[r2SCAN+rVV10] Na3K2RbBr6 (space group C2/m, no. 12): volume per atom = 30.8 Å³/atom
[PBEsol with the coupling to phonons] ZnPdZr6 (space group I4/mmm, no. 139): electronic heat capacity coefficient γ_el = 16.32 mJ/(mol K²)
[HSE] SiSeS (space group Cmmm), interstitial H: transition level ε(1+/1−) measured from the VBM = 1.80 eV, transition level ε(1+/1−) measured down from the CBM = 1.24 eV
[HSE06 with spin-orbit coupling where it matters, over all directions] SrO3 (space group Aea2, no. 41): electron band mass = 1.17 m0
[r²SCAN] CeCoAl (space group C2/m): Ce 5d partial density of states at the Fermi level per eV per Ce atom = 0.49, Ce 4f partial density of states at the Fermi level per eV per Ce atom = 1.00, Co 3d partial density of states at the Fermi level per eV per Co atom = 0.38, Al 3p partial density of states at the Fermi level per eV per Al atom = 0.14
[r2SCAN + spin-orbit coupling] CsHSi2O5 (space group Pnma), holes (remark: The holes are so heavy that they may hop rather than move in bands, which the calculation assumes): S (300 K, doping 1e+18 cm⁻³) = 742 uV/K, S (300 K, doping 1e+19 cm⁻³) = 544 uV/K, S (300 K, doping 1e+20 cm⁻³) = 346 uV/K, S (300 K, doping 1e+21 cm⁻³) = 148 uV/K
[HSE] PbCaTe2 (space group P4/mmm, no. 123): bulk modulus K = 41 GPa
[HISS] AuTa8(0 0 1) surface (space group I4/mmm, no. 139), 5.1-Å-thick slab: theoretical band gap = 0.00 eV
[r²SCAN] ZrCaB4 (space group P6/mmm, no. 191): Zr 4d orbital occupancy per atom = 2.8, occupied Zr 4d band centre relative to E_F = -3.34 eV, B 2p orbital occupancy per atom = 2.6, occupied B 2p band centre relative to E_F = -3.52 eV
[r2SCAN shifted to the HSE06 gap] Sr3PuN4 (space group Fmm2): theoretical absorption edge offset above E_g = 0.38 eV, threshold energy for direct absorption of 10 per micrometer = 1.91 eV, α_direct at λ = 589 nm = 17 per μm, ideal solar cell efficiency for a 0.5 μm thick absorber with direct absorption only = 22.0 %
[GGA-PBEsol] Al3CoRh2Ti3 (space group P-62m, no. 189): bulk modulus K = 165 GPa
[PBEsol + spin-orbit coupling] ScTe2 (space group Immm, no. 71): TCR at room temperature = 0.35 % per K, ρ(77 K) = 6.2 micro-ohm cm, ρ_wire (8 nm, 300 K, best of three axes) = 17 micro-ohm cm, current-weighted MFP at room temperature = 7.1 nm, Drude lifetime τ_D at room temperature = 10 fs, electronic thermal conductivity κ_e at room temperature estimated using the Wiedemann-Franz law = 21 W/mK